Simulation summary

| Compound | Space group | System | Method | Remark | Result | lab value |
|---|---|---|---|---|---|---|
| K₂CuBr₂Cl₂ | Fmmm | - | r2SCAN+rVV10 | - | formation energy relative to the convex hull 17 meV per atom; cohesive energy (E_coh) 3.13 eV per atom; mass per unit volume 2.97 g/cm³ | - |
| Ga2Al3P5 | Cm | - | DFT (PBEsol) | - | calculated bandgap 1.5 eV | - |
| MoSi | P4/nmm | - | HISS | - | lowest zone-center optical phonon frequency (negative if imaginary) 239.1 cm⁻¹ | - |
| NH₄Sb(PO₄)F·H₂O | P-1 | antimony-121 Mössbauer spectra | r2SCAN+rVV10 | - | isomer shift (IS) at the Sb site relative to InSb -5.04 mm/s; quadrupole coupling eQV_zz at the Sb site 12.71 mm/s; EFG tensor eigenvalue Vzz for Sb -29.0 ×10²¹ V/m²; asymmetry parameter of the electric field gradient at Sb 0.00 | - |
| Na₂MoO₄ | Fd-3m | T = 600 K | DFT (r2SCAN) | - | lattice contribution to the thermal conductivity 1.6 W m⁻¹ K⁻¹; lattice thermal conductivity κ_pure of isotopically pure material 1.6 W m⁻¹ K⁻¹; lattice thermal conductivity including grain-boundary scattering (100 nm grains) 1.5 W m⁻¹ K⁻¹; lattice contribution to the thermal diffusivity 0.55 mm²/s; CV 2.87 MJ/(m³ K); heat-capacity-weighted anharmonic linewidth (% of frequency) 6.7 | - |
| Ba₂Pt₄Ge₃Sb | P-4m2 | - | DFT (r2SCAN) | - | average net Bader charge per Ba atom 1.31 e; average net Bader charge per Pt atom -0.96 e; average net Bader charge per Ge atom 0.29 e; average net Bader charge per Sb atom 0.35 e | - |
| LaVN₃ | P1 | - | DFT (r2SCAN) | - | average Bader volume of La 18.2 Å3; average Bader volume of V 7.6 Å3; average Bader volume of N 12.9 Å3 | - |
| Fe₅RhPt₂ | P3m1 | - | TM | doubtful: it includes the strain energy of another functional's geometry | E_form 0.1 eV per atom | - |
| h-BN | P6₃/mmc | N_B-B_N complex | hybrid DFT (HSE06) | - | charge-state transition level (+/0) referenced to the VBM 0.44 eV; charge-state transition level (+/0) under the CBM 5.11 eV; charge-state transition level (0/2-) referenced to the VBM 3.08 eV; charge-state transition level (0/2-) under the CBM 2.48 eV | - |
| Ba₂VSe₄ | P2₁/m | (010) face, Se termination above Ba₂VSe₂ | r2SCAN+rVV10 | - | Se surface-atom displacement along the outward normal, referenced to the slab center -0.03 Å | - |
| Ca2Ir3Al9 | Cmcm | (110) surface, ending in Al over CaIr2Al5 | DFT (r2SCAN) | - | Al surface-atom displacement along the outward normal, referenced to the slab center -0.14 Å | - |
| 8H-ZnS | - | - | DFT (r2SCAN) | - | Pugh ratio (K/G) 2.19; longitudinal acoustic velocity 5.52 km/s; transverse sound velocity 2.94 km/s; average speed of sound 3.28 km/s; Debye temperature TD 363 K; κph,min 0.87 W m⁻¹ K⁻¹ | ZnS (sphalerite, F-43m): transverse speed of sound 2.56 km/s; ZnS (zincblende, F-43m): Debye temperature 315 K; ZnS (β, F-43m): longitudinal speed of sound 5.51 km/s |